DFT results

With PBEsol0, we obtain for monoclinic Hf$_{2}$N$_{2}$O (C2/m, #12) a unit cell volume (Z = 4) of 264.5 Å³. Calculations on L12 HfPt3 (Pm-3m) with r2SCAN meta-GGA yield a unit cell volume (Z = 1) of 64.33 Å³ and a volume per atom of 16.08 Å³. Calculations on monoclinic TiSi$_{2}$O$_{6}$ (C2, #5) with DFT (PBE) yield a unit cell volume (Z = 2) of 275.9 Å³. With PBEsol+D3(BJ), we obtain for cubic ZnSe a unit cell volume (8 atoms) of 178.2 Å³. With GFN1-xTB (tight binding), we obtain for zinc-blende Si$_{0.5}$Ge$_{0.5}$ (F-43m, #216) a unit cell volume of 185.1 Å³, a number of atoms in the cell of 8 and a volume per atom of 23.14 Å³. With DFT (PBEsol), we obtain for tetragonal YZr$_{2}$NbO$_{8}$ (I-4, #82) a unit cell volume (Z = 2) of 276.5 Å³ and a volume per atom of 11.52 Å³. Calculations on hexagonal B$_{2}$NP (P-6m2, #187) with r²SCAN+D3(BJ) yield a unit cell volume of 53.08 Å³ and a number of atoms in the cell of 4. Calculations on tetragonal Cu$_{5}$Sn$_{2}$ (P4/mmm, #123) with MACE-MPA-0 (machine-learned potential) yield a unit cell volume of 112.3 Å³ and a number of formula units Z of 1. Calculations on cubic RbMoIn$_{2}$F$_{6}$ (Fm-3m, #225) with MACE-MPA-0 (machine-learned potential) yield a unit cell volume (Z = 4) of 838.1 Å³ and a volume per atom of 20.95 Å³. Calculations on monoclinic ordered Ba$_{2}$SiSe$_{3.5}$S$_{0.5}$ (Pm, #6) with DFT (PBEsol) yield a unit cell volume (14 atoms) of 402.7 Å³ and a volume per atom of 28.77 Å³. Calculations on triclinic ordered Ta$_{0.5}$Nb$_{0.5}$MoAs$_{4}$ (P1, #1) with DFT-LDA yield a unit cell volume of 204.7 Å³, a number of atoms in the cell of 12 and a volume per atom of 17.06 Å³. Calculations on trigonal Ti$_{6}$Fe$_{7}$Zn$_{5}$ (P-3m1, #164) with r2SCAN meta-GGA yield a unit cell volume (Z = 1) of 249.7 Å³. Calculations on monoclinic NaAg$_{2}$SnCl$_{8}$ (P2/m, #10) with r²SCAN+rVV10 yield a unit cell volume (12 atoms) of 295.9 Å³. Calculations on hexagonal Th$_{7}$Rh$_{3}$ (P6$_{3}$mc, #186) with optB86b-vdW yield a unit cell volume of 537.4 Å³, a number of atoms in the cell of 20 and a volume per atom of 26.87 Å³. Calculations on monoclinic Ni$_{4}$Mo$_{3}$WO$_{16}$ (C2, #5) with DFT (PBEsol) yield a unit cell volume of 493.6 Å³, a number of formula units Z of 2 and a volume per atom of 10.28 Å³. With rSCAN, we obtain for tetragonal Ta$_{2}$AuAl (P4/mmm, #123) a unit cell volume (Z = 1) of 67.22 Å³. Calculations on hexagonal MoReSe$_{4}$ (P-6m2, #187) with PBE+D3(BJ) yield a unit cell volume (Z = 1) of 116.0 Å³. With PET-MAD-S 1.6 (machine-learned potential), we obtain for zinc-blende GaSb (F-43m, #216) a unit cell volume of 231.3 Å³ and a number of formula units Z of 4. Calculations on Cs2ThBr2Cl3I (Fmm2) with DFT (PBEsol) yield a unit cell volume (36 atoms) of 1379 Å³. Calculations on NaO (P-62m) with DFT (PBE) yield a unit cell volume of 153.6 Å³, a number of atoms in the cell of 12 and a volume per atom of 12.80 Å³. Calculations on orthorhombic LiMg$_{14}$Sn (Amm2, #38) with DFT (PBEsol) yield a unit cell volume (Z = 2) of 709.9 Å³. With PET-MAD-S 1.6+D3(BJ) (machine-learned potential), we obtain for orthorhombic AuAsF$_{4}$ (Cmmm, #65) a unit cell volume (12 atoms) of 192.9 Å³. With rigid-ion Morse (force field), we obtain for orthorhombic ZrO$_{2}$ (Pnma, #62) a unit cell volume (Z = 4) of 264.6 Å³. Calculations on LiFeSi2O6 (C2/c) with rigid-ion Morse (force field) (remark: not the ground state) yield a unit cell volume (40 atoms) of 409.1 Å³.